Simulation summary

rhombohedral Ti-Ta-Pt compound Ti3Ta3Pt2 in R32 by r2SCAN → colour CIELAB (L*) 86, colour CIELAB (a*) -4, colour CIELAB (b*) 4, colour CIELAB (C*) 6
Zr2Pd4Cu3 in C2/m by r2SCAN → colour CIELAB (L*) 77, colour CIELAB (a*) 0.00, colour CIELAB (b*) -1, colour CIELAB (C*) 1
Au3Zn in Cmce by r2SCAN → colour CIELAB (L*) 86, colour CIELAB (a*) 7, colour CIELAB (b*) 8, colour CIELAB (C*) 11
hexagonal Y-Cu-Zn compound YCu3Zn2 in P6/mmm by r2SCAN → colour CIELAB (L*) 84, colour CIELAB (a*) 2, colour CIELAB (b*) 18, colour CIELAB (C*) 18
LaMgAuSi2 in I-4m2 by r2SCAN → colour CIELAB (L*) 75, colour CIELAB (a*) -2, colour CIELAB (b*) -1, colour CIELAB (C*) 3
orthorhombic V-Mn-Ru compound VMn3Ru4 in Pmmm by r2SCAN → colour CIELAB (L*) 82, colour CIELAB (a*) -1, colour CIELAB (b*) -1, colour CIELAB (C*) 1
Sr3Pt4Si2 in C2/m by r2SCAN → colour CIELAB (L*) 74, colour CIELAB (a*) -1, colour CIELAB (b*) 3, colour CIELAB (C*) 4
La2Pd4ZnGe3 in P-4m2 by r2SCAN → colour CIELAB (L*) 76, colour CIELAB (a*) 0.00, colour CIELAB (b*) 9, colour CIELAB (C*) 9
hexagonal ZrS (zirconium monosulfide) in P63/mmc by r2SCAN → colour CIELAB (L*) 77, colour CIELAB (a*) 0.00, colour CIELAB (b*) 2, colour CIELAB (C*) 2
orthorhombic Y-Mg-Au compound Y3Mg4Au4 in Immm by r2SCAN → colour CIELAB (L*) 84, colour CIELAB (a*) -3, colour CIELAB (b*) 3, colour CIELAB (C*) 4
orthorhombic Sr-Ca-Rh compound SrCa2Rh in Cmcm by r2SCAN → colour CIELAB (L*) 78, colour CIELAB (a*) 2, colour CIELAB (b*) 3, colour CIELAB (C*) 4
tetragonal Ca-Mg-Ag compound Ca6MgAg in I4/mmm by r2SCAN → colour CIELAB (L*) 86, colour CIELAB (a*) 2, colour CIELAB (b*) 12, colour CIELAB (C*) 12